Computed values

## Al2RhC4O4Cl7 (P-1)
r2SCAN+rVV10 results
Bader partial charge averaged over Al sites: 2.46 e
Bader partial charge averaged over Rh sites: 0.67 e
Bader partial charge averaged over C sites: 1.17 e
Bader partial charge averaged over O sites: -1.13 e
Bader partial charge averaged over Cl sites: -0.82 e

## Be3Al2Si6O18 (P6/mcc)
r2SCAN+D4 results
elastic tensor component C33: 286 GPa
elastic tensor component C44: 65.6 GPa
elastic tensor component C66: 90.4 GPa
measured: C33 = 265 GPa (beryl, single crystal, 298 K, sea-green natural crystal), C44 = 66 GPa (beryl, single crystal, adiabatic), C66 = 97.25 GPa (beryl)